Bi₄ClO₈Ta [P4/mmm] was studied in r2SCAN, where its conventional cell volume equals 211.7 Å³, its number of atoms in the cell equals 14 and its volume per atom equals 15.12 Å³.